Ca2SrF6 (space group P-3m1, #164) / r2SCAN+U, scaled to measurement / Mn²⁺ luminescence energy from r2SCAN+U: 2.38 eV
AlGaMgO4 (space group P4_122, #91), at 600 K / r2SCAN / phonon thermal conductivity in the a direction inside one 100 nm grain: 6.3 W m-1 K-1 / lattice thermal conductivity κL of an individual 100 nm crystallite along the b axis: 6.3 W m-1 K-1 / lattice thermal conductivity along the c axis within a single 100 nm grain: 7.0 W m-1 K-1